formula	space group	case	theory	remark	result
Cd$_2$GeAs$_4$	Pnma	p-type conduction	HSE06+SOC	-	thermoelectric power at 600 K and a carrier density of 1e+18 cm⁻³ 498 μV K⁻¹; thermoelectric power at 600 K and a carrier density of 1e+19 cm⁻³ 308 μV K⁻¹; thermoelectric power at 600 K and a carrier density of 1e+20 cm⁻³ 145 μV K⁻¹; thermoelectric power at 600 K and a carrier density of 1e+21 cm⁻³ 69 μV K⁻¹
TiSnS$_3$	Pnma	n-type conduction	HSE06+SOC	-	thermoelectric power at 600 K and a carrier density of 1e+18 cm⁻³ -683 μV K⁻¹; thermoelectric power at 600 K and a carrier density of 1e+19 cm⁻³ -494 μV K⁻¹; thermoelectric power at 600 K and a carrier density of 1e+20 cm⁻³ -297 μV K⁻¹; thermoelectric power at 600 K and a carrier density of 1e+21 cm⁻³ -122 μV K⁻¹
BaCa(BO3)F	Cm	electrons	r2SCAN+SOC	-	thermoelectric power at 600 K and a carrier density of 1e+18 cm⁻³ -510 μV K⁻¹; thermoelectric power at 600 K and a carrier density of 1e+19 cm⁻³ -314 μV K⁻¹; thermoelectric power at 600 K and a carrier density of 1e+20 cm⁻³ -136 μV K⁻¹
DyBi$_2$O$_4$I	P4/mmm	p-type conduction	r2SCAN+SOC	-	thermoelectric power at 600 K and a carrier density of 1e+18 cm⁻³ 683 μV K⁻¹; thermoelectric power at 600 K and a carrier density of 1e+19 cm⁻³ 484 μV K⁻¹; thermoelectric power at 600 K and a carrier density of 1e+20 cm⁻³ 287 μV K⁻¹; thermoelectric power at 600 K and a carrier density of 1e+21 cm⁻³ 108 μV K⁻¹
α-Zn$_3$V$_2$O$_8$	-	p-type conduction	r2SCAN+SOC	-	thermoelectric power at 600 K and a carrier density of 1e+18 cm⁻³ 720 μV K⁻¹; thermoelectric power at 600 K and a carrier density of 1e+19 cm⁻³ 522 μV K⁻¹; thermoelectric power at 600 K and a carrier density of 1e+20 cm⁻³ 328 μV K⁻¹; thermoelectric power at 600 K and a carrier density of 1e+21 cm⁻³ 159 μV K⁻¹
GeAs$_2$O$_7$	P$\bar{1}$	n-type conduction	r2SCAN+SOC	-	thermoelectric power at 600 K and a carrier density of 1e+18 cm⁻³ -481 μV K⁻¹; thermoelectric power at 600 K and a carrier density of 1e+19 cm⁻³ -286 μV K⁻¹; thermoelectric power at 600 K and a carrier density of 1e+20 cm⁻³ -115 μV K⁻¹
SrBi$_2$O$_4$	R$\bar{3}$m	p-type conduction	HSE06+SOC	-	thermoelectric power at 600 K and a carrier density of 1e+18 cm⁻³ 693 μV K⁻¹; thermoelectric power at 600 K and a carrier density of 1e+19 cm⁻³ 495 μV K⁻¹; thermoelectric power at 600 K and a carrier density of 1e+20 cm⁻³ 298 μV K⁻¹; thermoelectric power at 600 K and a carrier density of 1e+21 cm⁻³ 121 μV K⁻¹
YAgMgTe$_3$	P2$_1$/m	p-type conduction	HSE06+SOC	-	thermoelectric power at 600 K and a carrier density of 1e+18 cm⁻³ 539 μV K⁻¹; thermoelectric power at 600 K and a carrier density of 1e+19 cm⁻³ 345 μV K⁻¹; thermoelectric power at 600 K and a carrier density of 1e+20 cm⁻³ 183 μV K⁻¹; thermoelectric power at 600 K and a carrier density of 1e+21 cm⁻³ 76 μV K⁻¹
MgHgTe$_2$	I$\bar{4}$2d	n-type conduction	r2SCAN+SOC	-	thermoelectric power at 600 K and a carrier density of 1e+18 cm⁻³ -323 μV K⁻¹; thermoelectric power at 600 K and a carrier density of 1e+19 cm⁻³ -147 μV K⁻¹; thermoelectric power at 600 K and a carrier density of 1e+20 cm⁻³ -53 μV K⁻¹
Bi2O2S	I4/mmm	holes	HSE06+SOC	-	thermoelectric power at 600 K and a carrier density of 1e+18 cm⁻³ 837 μV K⁻¹; thermoelectric power at 600 K and a carrier density of 1e+19 cm⁻³ 639 μV K⁻¹; thermoelectric power at 600 K and a carrier density of 1e+20 cm⁻³ 440 μV K⁻¹; thermoelectric power at 600 K and a carrier density of 1e+21 cm⁻³ 239 μV K⁻¹
Sr$_3$Y(BO$_3$)$_3$	R$\bar{3}$	p-type conduction	HSE06+SOC	The holes are so heavy that they may hop rather than move in bands, which the calculation assumes	thermoelectric power at 600 K and a carrier density of 1e+18 cm⁻³ 816 μV K⁻¹; thermoelectric power at 600 K and a carrier density of 1e+19 cm⁻³ 618 μV K⁻¹; thermoelectric power at 600 K and a carrier density of 1e+20 cm⁻³ 419 μV K⁻¹; thermoelectric power at 600 K and a carrier density of 1e+21 cm⁻³ 218 μV K⁻¹
InGa$_7$As$_8$	F$\bar{4}$3m	p-type conduction	HSE06+SOC	-	thermoelectric power at 600 K and a carrier density of 1e+18 cm⁻³ 548 μV K⁻¹; thermoelectric power at 600 K and a carrier density of 1e+19 cm⁻³ 352 μV K⁻¹; thermoelectric power at 600 K and a carrier density of 1e+20 cm⁻³ 178 μV K⁻¹; thermoelectric power at 600 K and a carrier density of 1e+21 cm⁻³ 72 μV K⁻¹
monoclinic double perovskite Sr$_2$ScNbO$_6$	-	p-type conduction	r2SCAN+SOC	-	thermoelectric power at 600 K and a carrier density of 1e+18 cm⁻³ 855 μV K⁻¹; thermoelectric power at 600 K and a carrier density of 1e+19 cm⁻³ 657 μV K⁻¹; thermoelectric power at 600 K and a carrier density of 1e+20 cm⁻³ 458 μV K⁻¹; thermoelectric power at 600 K and a carrier density of 1e+21 cm⁻³ 260 μV K⁻¹
CaGe4O9	C2	electrons	HSE06+SOC	-	thermoelectric power at 600 K and a carrier density of 1e+18 cm⁻³ -454 μV K⁻¹; thermoelectric power at 600 K and a carrier density of 1e+19 cm⁻³ -260 μV K⁻¹; thermoelectric power at 600 K and a carrier density of 1e+20 cm⁻³ -97 μV K⁻¹
MgBeTe$_2$	I$\bar{4}$2d	p-type conduction	HSE06+SOC	-	thermoelectric power at 600 K and a carrier density of 1e+18 cm⁻³ 583 μV K⁻¹; thermoelectric power at 600 K and a carrier density of 1e+19 cm⁻³ 386 μV K⁻¹; thermoelectric power at 600 K and a carrier density of 1e+20 cm⁻³ 201 μV K⁻¹; thermoelectric power at 600 K and a carrier density of 1e+21 cm⁻³ 71 μV K⁻¹
Ag$_2$PdCl$_4$	Cmce	p-type conduction	HSE06+SOC	-	thermoelectric power at 600 K and a carrier density of 1e+18 cm⁻³ 686 μV K⁻¹; thermoelectric power at 600 K and a carrier density of 1e+19 cm⁻³ 489 μV K⁻¹; thermoelectric power at 600 K and a carrier density of 1e+20 cm⁻³ 298 μV K⁻¹; thermoelectric power at 600 K and a carrier density of 1e+21 cm⁻³ 134 μV K⁻¹